Crystal; Space group; Theory; Second-order elastic constant C44 [GPa]; Voigt-Reuss-Hill Poisson ratio ν_VRH; Polycrystalline P-wave velocity [km s⁻¹]; Speed of sound (shear waves, polycrystal) [km s⁻¹]; Debye temperature (elastic) [K]
MgIrRhAl; F4̄3m; SOGGA; 119.8; 0.259; 5.703; 3.253; 450.0